Computed values

Crystal & Symmetry & Theory & Volume of the conventional unit cell (Z = 8) [Å³] \\
\hline
K2MoO4 & Fd-3m & r²SCAN & 976.6 \\